Calculated properties

Crystal; Space group; System; Functional; Result
K3Mn2H2Cl5; Immm; (001) surface, against: CdTe; band alignment (HSE06, as a correction to r2SCAN+rVV10); "ΔEc relative to CdTe (HSE06, most stable surface) 3.80 eV; hybrid-functional (HSE06) hole barrier ΔEv from CdTe for the most stable surface -1.00 eV; lowest carrier injection barrier from CdTe calculated with the HSE06 hybrid functional -1.00 eV"
In3AsP2; No. 9; -; HSE06 with spin–orbit coupling; "σ/τ (undoped, 600 K) 0.00017 ×10¹⁸ per Ω m s; σ/τ (undoped, 900 K) 0.0088 ×10¹⁸ per Ω m s"